PBEsol run on InBAs₂ [#156] finished: DOS within ~0.2 eV of EF = 0.207 states/eV per atom
r2SCAN run on Ir2MnTe6, (010) film, about 8 Å thick (on the ordered crystal's own axes), with Ru for the outermost Ir finished: DOS within ~0.2 eV of EF = 0.493 states/eV per atom, DOS spin polarization near EF = 7.82 %, largest on-site spin moment = 3.632 Bohr magnetons
PBEsol run on Ba₃SnN (barium tin nitride) [#194] finished: DOS within ~0.2 eV of EF = 0.922 states/eV per atom, polycrystalline shear modulus in the Voigt-Reuss-Hill approximation = 9.45 GPa, Hill Young's modulus EH = 25.21 GPa, elastic stiffness constant C11 = 44.19 GPa, elastic stiffness constant C12 = 19.71 GPa, elastic stiffness constant C13 = 7.64 GPa
HISS run on Au₅NiAs (gold nickel arsenide) [#123] (remark: doubtful: it relaxed to a cell whose proportions differ from the given one's by over 8%) finished: DOS within ~0.2 eV of EF = 0.347 states/eV per atom, polycrystalline shear modulus in the Voigt-Reuss-Hill approximation = 18.78 GPa, Hill Young's modulus EH = 53.54 GPa, elastic stiffness constant C11 = 147.6 GPa, elastic stiffness constant C12 = 93.48 GPa, elastic stiffness constant C13 = 115.6 GPa
vdW-DF-C09 run on Ru₂CuAl₃ intermetallic [#65] finished: DOS within ~0.2 eV of EF = 0.320 states/eV per atom
PBEsol run on Hf3Au5 [P4/mmm], (110) surface, 7.4 Å film finished: DOS within ~0.2 eV of EF = 0.651 states/eV per atom
r²SCAN+D3(BJ)-ATM run on Pt4Cd [R-3m] finished: DOS within ~0.2 eV of EF = 1.134 states/eV per atom
WC run on Sn2CuIn [P4/mmm] finished: DOS within ~0.2 eV of EF = 0.437 states/eV per atom